Simulation summary

[r2SCAN] chalcopyrite AgGaSe2 (I-42d): hole effective mass in the ab plane = 0.88 m₀, hole eff. mass (c direction) = 0.35 m₀